First-principles data

## amorphous Si91Ti9 oxide
r2SCAN+rVV10 results
remark: a learned potential made the glass
Cahill-Pohl minimum thermal conductivity at room temperature: 1.0 W/m-K
glass-limit thermal conductivity from Cahill's formula for T ≫ ΘD: 1.1 W/m-K
longitudinal acoustic (LA) sound velocity vLA: 5.51 km/s
shear wave speed: 3.34 km/s

## a-C35Si31H18N16 (ρ = 2.638 g/cm³)
r2SCAN+rVV10 results
remark: a learned potential made the glass
Cahill-Pohl minimum thermal conductivity at room temperature: 1.7 W/m-K
glass-limit thermal conductivity from Cahill's formula for T ≫ ΘD: 2.6 W/m-K
longitudinal acoustic (LA) sound velocity vLA: 9.95 km/s
shear wave speed: 5.76 km/s

## a-(SnO2)0.772(Ga2O3)0.087(ZnO)0.141
r2SCAN+rVV10 results
remark: a learned potential made the glass
Cahill-Pohl minimum thermal conductivity at room temperature: 0.95 W/m-K
glass-limit thermal conductivity from Cahill's formula for T ≫ ΘD: 1.1 W/m-K
longitudinal acoustic (LA) sound velocity vLA: 5.06 km/s
shear wave speed: 2.64 km/s

## amorphous Sb28Ge10Se42S20
r2SCAN+rVV10 results
remark: a learned potential made the glass; its conductivities tend to be high
Cahill-Pohl minimum thermal conductivity at room temperature: 0.27 W/m-K
glass-limit thermal conductivity from Cahill's formula for T ≫ ΘD: 0.27 W/m-K
longitudinal acoustic (LA) sound velocity vLA: 2.27 km/s
shear wave speed: 1.22 km/s

## a-Si95H5 (ρ = 2.312 g/cm³)
r2SCAN+rVV10 results
remark: a learned potential made the glass
Cahill-Pohl minimum thermal conductivity at room temperature: 1.1 W/m-K
glass-limit thermal conductivity from Cahill's formula for T ≫ ΘD: 1.3 W/m-K
longitudinal acoustic (LA) sound velocity vLA: 7.70 km/s
shear wave speed: 4.40 km/s

## a-Al0.69Si0.31O0.97N0.457
r2SCAN+rVV10 results
remark: a learned potential made the glass
Cahill-Pohl minimum thermal conductivity at room temperature: 1.5 W/m-K
glass-limit thermal conductivity from Cahill's formula for T ≫ ΘD: 2.0 W/m-K
longitudinal acoustic (LA) sound velocity vLA: 8.35 km/s
shear wave speed: 4.68 km/s

## a-(TiO2)0.63(HfO2)0.37
r2SCAN+rVV10 results
remark: a learned potential made the glass
Cahill-Pohl minimum thermal conductivity at room temperature: 1.0 W/m-K
glass-limit thermal conductivity from Cahill's formula for T ≫ ΘD: 1.2 W/m-K
longitudinal acoustic (LA) sound velocity vLA: 5.34 km/s
shear wave speed: 2.81 km/s

## a-C76H13Si11 (ρ = 2.675 g/cm³)
r2SCAN+rVV10 results
remark: a learned potential made the glass
Cahill-Pohl minimum thermal conductivity at room temperature: 1.9 W/m-K
glass-limit thermal conductivity from Cahill's formula for T ≫ ΘD: 3.7 W/m-K
longitudinal acoustic (LA) sound velocity vLA: 12.1 km/s
shear wave speed: 6.97 km/s

## a-Se60Ge30Sb10
r2SCAN+rVV10 results
remark: a learned potential made the glass; its conductivities tend to be high
Cahill-Pohl minimum thermal conductivity at room temperature: 0.29 W/m-K
glass-limit thermal conductivity from Cahill's formula for T ≫ ΘD: 0.29 W/m-K
longitudinal acoustic (LA) sound velocity vLA: 2.42 km/s
shear wave speed: 1.29 km/s

## a-Ge36As18Te46 (at.%)
r2SCAN+rVV10 results
remark: a learned potential made the glass; its conductivities tend to be high
Cahill-Pohl minimum thermal conductivity at room temperature: 0.29 W/m-K
glass-limit thermal conductivity from Cahill's formula for T ≫ ΘD: 0.30 W/m-K
longitudinal acoustic (LA) sound velocity vLA: 2.52 km/s
shear wave speed: 1.38 km/s

## a-(TiO2)0.772(Ta2O5)0.087(ZrO2)0.141
r2SCAN+rVV10 results
remark: a learned potential made the glass
Cahill-Pohl minimum thermal conductivity at room temperature: 1.1 W/m-K
glass-limit thermal conductivity from Cahill's formula for T ≫ ΘD: 1.3 W/m-K
longitudinal acoustic (LA) sound velocity vLA: 5.79 km/s
shear wave speed: 2.99 km/s

## a-(GeO2)0.738(La2O3)0.026(TeO2)0.236
r2SCAN+rVV10 results
remark: a learned potential made the glass
Cahill-Pohl minimum thermal conductivity at room temperature: 0.73 W/m-K
glass-limit thermal conductivity from Cahill's formula for T ≫ ΘD: 0.77 W/m-K
longitudinal acoustic (LA) sound velocity vLA: 3.91 km/s
shear wave speed: 2.23 km/s

## a-In2O3–ZnO (75.4 mol% In2O3, 24.6 mol% ZnO)
r2SCAN+rVV10 results
remark: a learned potential made the glass
Cahill-Pohl minimum thermal conductivity at room temperature: 0.87 W/m-K
glass-limit thermal conductivity from Cahill's formula for T ≫ ΘD: 0.96 W/m-K
longitudinal acoustic (LA) sound velocity vLA: 4.87 km/s
shear wave speed: 2.37 km/s

## a-(La2O3)0.328(Al2O3)0.311(GeO2)0.361
r2SCAN+rVV10 results
remark: a learned potential made the glass
Cahill-Pohl minimum thermal conductivity at room temperature: 0.88 W/m-K
glass-limit thermal conductivity from Cahill's formula for T ≫ ΘD: 0.98 W/m-K
longitudinal acoustic (LA) sound velocity vLA: 5.01 km/s
shear wave speed: 2.65 km/s

## a-(ZnO)0.58(SnO2)0.24(MgO)0.18
r2SCAN+rVV10 results
remark: a learned potential made the glass
Cahill-Pohl minimum thermal conductivity at room temperature: 0.99 W/m-K
glass-limit thermal conductivity from Cahill's formula for T ≫ ΘD: 1.1 W/m-K
longitudinal acoustic (LA) sound velocity vLA: 5.23 km/s
shear wave speed: 2.69 km/s

## a-(HfO2)0.69(Al2O3)0.17(ZrO2)0.14
r2SCAN+rVV10 results
remark: a learned potential made the glass
Cahill-Pohl minimum thermal conductivity at room temperature: 1.0 W/m-K
glass-limit thermal conductivity from Cahill's formula for T ≫ ΘD: 1.2 W/m-K
longitudinal acoustic (LA) sound velocity vLA: 5.34 km/s
shear wave speed: 2.74 km/s

## amorphous Si36La14Te50 oxide
r2SCAN+rVV10 results
remark: a learned potential made the glass
Cahill-Pohl minimum thermal conductivity at room temperature: 0.68 W/m-K
glass-limit thermal conductivity from Cahill's formula for T ≫ ΘD: 0.72 W/m-K
longitudinal acoustic (LA) sound velocity vLA: 3.66 km/s
shear wave speed: 2.12 km/s

## glassy Si0.79Al0.21OxNy (N/(N+O) = 0.21)
r2SCAN+rVV10 results
remark: a learned potential made the glass
Cahill-Pohl minimum thermal conductivity at room temperature: 1.3 W/m-K
glass-limit thermal conductivity from Cahill's formula for T ≫ ΘD: 1.6 W/m-K
longitudinal acoustic (LA) sound velocity vLA: 7.28 km/s
shear wave speed: 4.29 km/s

## a-(ZnO)0.889(Al2O3)0.083(In2O3)0.028
r2SCAN+rVV10 results
remark: a learned potential made the glass
Cahill-Pohl minimum thermal conductivity at room temperature: 0.99 W/m-K
glass-limit thermal conductivity from Cahill's formula for T ≫ ΘD: 1.1 W/m-K
longitudinal acoustic (LA) sound velocity vLA: 5.36 km/s
shear wave speed: 2.63 km/s

## amorphous Hf41Zr39Al20 oxide
r2SCAN+rVV10 results
remark: a learned potential made the glass
Cahill-Pohl minimum thermal conductivity at room temperature: 0.99 W/m-K
glass-limit thermal conductivity from Cahill's formula for T ≫ ΘD: 1.1 W/m-K
longitudinal acoustic (LA) sound velocity vLA: 5.22 km/s
shear wave speed: 2.70 km/s

## a-(La2O3)0.471(HfO2)0.441(ZrO2)0.088
r2SCAN+rVV10 results
remark: a learned potential made the glass
Cahill-Pohl minimum thermal conductivity at room temperature: 0.76 W/m-K
glass-limit thermal conductivity from Cahill's formula for T ≫ ΘD: 0.83 W/m-K
longitudinal acoustic (LA) sound velocity vLA: 4.55 km/s
shear wave speed: 2.28 km/s

## a-(Ta2O5)0.77(TeO2)0.23
r2SCAN+rVV10 results
remark: a learned potential made the glass
Cahill-Pohl minimum thermal conductivity at room temperature: 0.69 W/m-K
glass-limit thermal conductivity from Cahill's formula for T ≫ ΘD: 0.73 W/m-K
longitudinal acoustic (LA) sound velocity vLA: 3.65 km/s
shear wave speed: 2.09 km/s

## a-Sn12Sb52Te36 (at.%)
r2SCAN+rVV10 results
remark: a learned potential made the glass; its conductivities tend to be high
Cahill-Pohl minimum thermal conductivity at room temperature: 0.27 W/m-K
glass-limit thermal conductivity from Cahill's formula for T ≫ ΘD: 0.28 W/m-K
longitudinal acoustic (LA) sound velocity vLA: 2.49 km/s
shear wave speed: 1.36 km/s

## amorphous Ge29Sb12Se37S22
r2SCAN+rVV10 results
remark: a learned potential made the glass; its conductivities tend to be high
Cahill-Pohl minimum thermal conductivity at room temperature: 0.32 W/m-K
glass-limit thermal conductivity from Cahill's formula for T ≫ ΘD: 0.33 W/m-K
longitudinal acoustic (LA) sound velocity vLA: 2.60 km/s
shear wave speed: 1.43 km/s